First-principles data

RaWO4 (I41/a); r²SCAN shifted to the HSE06 gap; static refractive index n(0): 1.86; ε∞: 3.46; 589 nm refractive index: 1.89; Δn (long-wavelength limit): 0.019; birefringence at 589 nm: 0.021; Abbe number (νd): 43
TiTaGaC (P-3m1), -3% biaxial strain in the (0001) plane; MACE-MPA-0 (machine-learned potential); cell volume per atom: 14 Å³/atom
P63/mmc Mg(0001) on P21/c Ba3P14(011); r²SCAN+rVV10 (remark: this method failed a lab check: work of separation); work of interfacial separation: 0.344 J/m^2
As2 La1 Ru1 (I4/mmm); r2SCAN; mean Bader charge on lanthanum atoms: 1.61 e; mean Bader charge on ruthenium atoms: -0.29 e; mean Bader charge on arsenic atoms: -0.66 e
Al2 Pt7 Sn1 (I4/mmm); r2SCAN; modulus of rigidity (G): 61.2 GPa; elastic modulus: 167 GPa; Poisson's ratio: 0.36; D_calc: 15.8 g/cm³; bulk modulus (K): 199 GPa; elastic anisotropy (universal index): 0.20
Ba2Ge (Pnma), holes; r²SCAN + SOC (remark: The undoped crystal's own electrons and holes change the coefficient by 10 μV/K or more up to 10¹⁸ per cm³ at 300 K, up to 10¹⁹ at 600 K and up to 10²⁰ at 900 K, and the second set's often at heavier doping and lower temperature too. Those values, of which some even have their sign reversed, hang on the gap, and on giving electrons and holes the same relaxation time. r2SCAN usually makes a gap too narrow. HSE06 gives these bands a gap of 0.33 eV); 600 K Seebeck coefficient when doped to 1e+19 carriers per cubic centimeter: 210 μV/K; 600 K Seebeck coefficient when doped to 1e+20 carriers per cubic centimeter: 181 μV/K; 600 K Seebeck coefficient when doped to 1e+21 carriers per cubic centimeter: 101 μV/K
Al1 Ga1 Li2 Se4 (I-4); HSE06; Debye temperature (elastic): 265.4 K
Ca1 Mg1 P2 Sr1 (P3m1); r2SCAN; ΔEf: -1.2 eV/atom
As3 Rb1 Zn4 (P4/mmm); r2SCAN; electron effective mass m*: 0.23 m_0
C9H8N2O6 (P-1); r²SCAN+rVV10; Pugh's ratio B/G: 2.06; longitudinal acoustic velocity: 4.03 km s⁻¹; sound velocity vT (shear mode): 2.19 km s⁻¹; vm: 2.44 km s⁻¹; T_Debye: 345 K; minimum lattice thermal conductivity: 1.1 W m-1 K-1
Cu1 Ge1 Yb1 (P63/mmc); r2SCAN; n(Yb 5d) per atom summed over filled states: 2.0; occupied Yb 5d band centre relative to EF: -3.40 eV; n(Yb 4f) per atom summed over filled states: 13.6; occupied Yb 4f band centre relative to EF: -0.73 eV; n(Cu 3d) per atom summed over filled states: 9.7; occupied Cu 3d band centre relative to EF: -3.14 eV
Co1 Te4 Ti1 (P2/m); r²SCAN+rVV10; N(EF) including spin-orbit coupling: 0.41 per eV per atom
Mo1 Si3 V12 (Pmmm); r2SCAN; Im ε_inter at ħω = 3 eV: 21; Im ε_inter at ħω = 5 eV: 11
RbAgMnBr6 (P312); r²SCAN+U+rVV10 shifted to the HSE06 gap; static refractive index n(0): 2.74; ε∞: 7.53; 589 nm refractive index: 1.88; Δn (long-wavelength limit): 0.631; birefringence at 589 nm: 0.110; direct optical absorption onset E_onset at 1 μm⁻¹: 0.69 eV
fergusonite LuNbO4; r2SCAN; E above hull: 0.0 meV per atom; atomization energy per atom: 7.11 eV/atom; D_calc: 7.75 g/cm³
Hg1 Se4 Zn3 (Pmn21), hole transport; r²SCAN + SOC; 900 K Seebeck coefficient when doped to 1e+18 carriers per cubic centimeter: 648 μV/K; 900 K Seebeck coefficient when doped to 1e+19 carriers per cubic centimeter: 459 μV/K; 900 K Seebeck coefficient when doped to 1e+20 carriers per cubic centimeter: 270 μV/K; 900 K Seebeck coefficient when doped to 1e+21 carriers per cubic centimeter: 116 μV/K
SrAg2SiSe4 (I222), (010) surface, ending in 2 Se over SrAg2Si, from the bulk band edges; HSE06; surface EA: 4.0 eV
Ba1 Ir1 O6 Si1 (P312), -1% uniaxial strain along [11-20]; optB86b-vdW; DOS within ~0.2 eV of EF: 0.649 states/eV per atom; DOS spin polarization near EF: 28.43 %; largest on-site spin moment: 0.769 μB
polar orthorhombic HfO2 (Pca21), missing Hf atom complexed with a F dopant on an O site; HSE06 (remark: F_O–v_Hf(-5) may not be converged; F_O–v_Hf can rearrange into a lower defect; v_Hf(-4) may not be converged; v_Hf can rearrange into a lower defect); binding energy Eb (> 0 is attractive) for F_O^- + v_Hf^4- ⇌ (F_O–v_Hf)^5-: 0.61 eV
Pt2 Si1 Y1 (Cmcm); r2SCAN; Vzz(Y): -3.21 ×10²¹ V/m²; η of the EFG at Y: 0.22
S3 Sb4 Se1 Te2 (R3m); MACE-MPA-0+D3(BJ) (machine-learned potential); G_VRH: 16.46 GPa; E_VRH: 42.58 GPa; C11: 70.86 GPa; C12: 28.84 GPa; C13: 25.76 GPa; C33: 33.10 GPa
alpha-SmB3O6, hole transport; r²SCAN + SOC; 300 K Seebeck coefficient when doped to 1e+18 carriers per cubic centimeter: 656 μV/K; 300 K Seebeck coefficient when doped to 1e+19 carriers per cubic centimeter: 458 μV/K; 300 K Seebeck coefficient when doped to 1e+20 carriers per cubic centimeter: 264 μV/K; 300 K Seebeck coefficient when doped to 1e+21 carriers per cubic centimeter: 102 μV/K
C1 Se2 (P42/mnm); TASK (remark: doubtful); mh* (harmonic average over directions): 1.182 m_0
BaY2PdO5 (P4/mbm); r2SCAN; αa (300 K): 14.7 ×10⁻⁶ K⁻¹; b-axis CTE at 300 K: 14.7 ×10⁻⁶ K⁻¹; linear thermal expansion coefficient along the c axis at 300 K: 6.5 ×10⁻⁶ K⁻¹